* BaY2PdO5 (space group P4/mbm): r²SCAN E(VB) − E(VB−1) 0.00 eV
* SrMg3TiN4 (space group I41/a): r²SCAN E(VB) − E(VB−1) 0.00 eV
* Cs2ZnSiSe4 (space group Fddd): r²SCAN+rVV10 E(VB) − E(VB−1) 0.00 eV
* La3CuSnS7 (space group P63): r²SCAN E(VB) − E(VB−1) 0.00 eV
* HfTi2S6 (space group P-31m): r²SCAN+rVV10 E(VB) − E(VB−1) 0.00 eV
* ordered BBr2Cl (space group Pm): r²SCAN+rVV10 E(VB) − E(VB−1) 0.29 eV
* CrGa3 (space group P42/mnm): r²SCAN E(VB) − E(VB−1) 0.27 eV
* AgPS (space group Pnma): r²SCAN E(VB) − E(VB−1) 0.20 eV
* Na3Cu3As2 (space group R-3m): r²SCAN E(VB) − E(VB−1) 0.00 eV
* CaAg2SnS4 (space group I-42m): r²SCAN+rVV10 E(VB) − E(VB−1) 0.00 eV
* Pb2MgO5 (space group Cmcm): r²SCAN E(VB) − E(VB−1) 0.03 eV
* Sr2ScTaO6 (space group C2/m): r²SCAN E(VB) − E(VB−1) 0.07 eV
* Tl3Sm2TmSe6 (space group C2/m): r²SCAN+rVV10 E(VB) − E(VB−1) 1.02 eV
* C6H12CaO14P2 (space group P-1): r²SCAN+rVV10 E(VB) − E(VB−1) 0.01 eV
* Li4SmEr3Se8 (space group R-3m): r²SCAN E(VB) − E(VB−1) 0.02 eV
* C10H8I2N2Zn (space group C2/c): r²SCAN+rVV10 E(VB) − E(VB−1) 0.00 eV
* Ba3Ag2Te4 (space group C2/m): r²SCAN+rVV10 E(VB) − E(VB−1) 0.00 eV
* C17H12BrNO (space group P-1): r²SCAN+rVV10 E(VB) − E(VB−1) 0.04 eV
* K2SrThS4 (space group P2/m): r²SCAN+rVV10 E(VB) − E(VB−1) 0.02 eV
* Ga2Se2S (space group Cc): r²SCAN E(VB) − E(VB−1) 0.14 eV
* BaEr2Se4 (space group Pnma): r²SCAN+rVV10 E(VB) − E(VB−1) 0.03 eV
* Li13P4N10Br3 (space group Fm-3m): r²SCAN E(VB) − E(VB−1) 0.09 eV
* KTlAg2Cl6 (space group R3): r²SCAN+rVV10 E(VB) − E(VB−1) 0.00 eV
* Rb2Tl3InBr6 (space group C2/m): r²SCAN+rVV10 E(VB) − E(VB−1) 0.91 eV